First-principles data

[HSE06 under pressure (with r2SCAN's cells and pressures)] cubic Cs2AgErBr6 in Fm-3m, No. 225 (remark: 4f levels left out): dE_g/d ln V of the lowest direct gap (HSE06) = -4.86 eV